Calculated properties

Task: estimate the DFT-r2SCAN result for Pb3O(OH)2I2 [C2/m].
Answer: hole mass (along b) 0.84 m_e, hole mass (at 6° from a) 3.7 m_e and hole mass (at 6° from the normal to the ab plane) 9.1 m_e

Task: estimate the DFT-r2SCAN result for SnAuCa2 [Amm2].
Answer: volume 27.1 Å³/atom

Q: What does DFT-r2SCAN give for wurtzite indium nitride?
A: The mean linear thermal expansion (1300 K) is 5.7 ppm/K.

Task: estimate the DFT-r2SCAN result for GaPtNi [Pnma].
Answer: colour CIELAB (L*) 80, colour CIELAB (a*) 1, colour CIELAB (b*) 9 and colour CIELAB (C*) 9

Q: What does r2SCAN+D4 give for MnCu6La4S10 [P-1]?
A: The lattice constant a is 6.561 Å, the lattice constant b is 7.280 Å, the lattice constant c is 8.786 Å, the cell angle α is 83.54 degrees, the cell angle β is 74.31 degrees and the cell angle γ is 89.90 degrees.

Q: What does DFT-r2SCAN give for Al3Si [Pm-3m]?
A: The shear modulus is 22.6 GPa, the Young's modulus is 62.5 GPa, the Poisson ratio is 0.38, the density is 2.95 g/cm³, the hydrostatic bulk modulus is 88.6 GPa and the universal anisotropy index is 1.3.

Q: What does DFT-r2SCAN give for GaPd4 [Fdd2]?
A: The permittivity at 633 nm (ε1) is -6.9 and the permittivity at 633 nm (ε2) is 22.

Q: What does r2SCAN+rVV10 with HSE06 band edges give for antisite sulfur on the germanium sublattice (S_Ge) in GeSeS [P2_1/c] (growth conditions giving the lowest defect formation energy) (remark: further charges may be stable)?
A: The formation energy with Fermi level in mid gap is 2.05 eV.

Q: What does r2SCAN+rVV10 and r2SCAN give for MgGa2Se4 [I-4]?
A: The strongest Raman line is 134 cm-1, the strongest Raman line percent of area is 56, the strongest Raman line efficiency is 2000 ×10⁻⁹ per cm per sr, the total Raman efficiency is 3600 ×10⁻⁹ per cm per sr and the mean electronic permittivity is 5.91.

Q: What does DFT-r2SCAN give for Mo4Ta3 [R-3m]?
A: The mean Bader basin volume (Ta) is 15.6 Å³ and the mean Bader basin volume (Mo) is 17.2 Å³.

Q: What does DFT-HSE06 give for NiAl(001)/GaAs(001) heterojunction with In replacing Ga at the interface (at a coverage of 1.56 × 10¹⁴ atoms cm⁻²) (remark: an idealized interface; the same calculation in r2SCAN failed its lab check on Si and Ge)?
A: The energy relative to the main interface site (in place of Ga, in the interior of GaAs) is 0.08 eV, the energy relative to the main interface site (in place of Ga, in the fourth atomic layer of GaAs) is 0.07 eV and the energy relative to the main interface site (in place of Ga, in the second atomic layer of GaAs) is 0.00 eV.

Task: estimate the DFT-r2SCAN result for HoBaLiS3 [Cmcm].
Answer: electron density of states mass 0.52 m_e, effective density of conduction states at 300 K 9.4e+18 per cm³, distance to the next conduction band 0.68 eV, hole mass 0.99 m_e, hole density of states mass 1.4 m_e and effective density of valence states at 300 K 4.1e+19 per cm³

Q: What does r2SCAN+rVV10 give for RbS2 [I-42d]?
A: The mean electron effective mass is 3.80 m_e.

Q: What does DFT-r2SCAN give for SnCr5Se8 [Cm]?
A: The rms displacement along one axis at 0 K (Cr) is 0.044 Å, the rms displacement along one axis at 0 K (Sn) is 0.064 Å and the rms displacement along one axis at 0 K (Se) is 0.042 Å.

Task: estimate the DFT-HSE06 result for HfHg3O2F6 [R-3m].
Answer: calculated least direct gap 2.45 eV, calculated band gap with spin-orbit coupling 2.43 eV and calculated least direct gap with spin-orbit coupling 2.43 eV

Q: What does r2SCAN+rVV10 give for R-3m PtCoO2(01-12) on F-43m SiGe(110) (remark: this method failed a lab check: work of separation)?
A: The work of separation is 2.05 J/m².

Task: estimate the DFT-PBEsol result for Ti2CGe MAX phase [P6_3/mmc] (+1% isotropic strain within the (10-10) plane).
Answer: density of states within about 0.2 eV of the Fermi level 0.401 states/eV per atom, energy relative to the unstrained cell 2.802 meV/atom and mean in-plane stress, positive in tension 3.387 GPa

Task: estimate the DFT-HSE06 result for TiPSe [Immm].
Answer: lowest optical phonon at the zone centre (negative if imaginary) 133.2 cm⁻¹

Q: What does DFT-r2SCAN give for a sheet of AgF?
A: The formation energy is -1.04 eV/atom.

Task: estimate the r2SCAN+U+rVV10 shifted to the HSE06 gap result for Mn2CdCl6 [C2/m].
Answer: refractive index at 589 nm (at 38° from c) 1.82, refractive index at 589 nm (along b) 1.87 and refractive index at 589 nm (at 48° from a) 1.87

Task: estimate the DFT-HSE06 result for calcium titanate [R-3].
Answer: calculated least direct gap 5.43 eV
Measurements on CaTiO3 (orthorhombic perovskite, Pnma) find a smallest direct gap of 3.5 eV (Gamma-Gamma, approximate).

Q: What does r2SCAN+rVV10 give for C4H4O4N2 [P2_1/c]?
A: The mean Bader charge (C) is 0.15 e, the mean Bader charge (H) is 0.18 e, the mean Bader charge (O) is -0.49 e and the mean Bader charge (N) is 0.33 e.

Task: estimate the DFT-r2SCAN result for Rh6V5Ge [Immm].
Answer: electrons per atom (filled shells, Ge 4p) 2.9 and band centre from the Fermi level (filled shells, Ge 4p) -4.70 eV

Q: What does DFT-HSE06 give for the 2p3/2 core orbital of scandium in UScBiO6 [P-31c]?
A: The binding energy from the valence band top is 398.47 eV.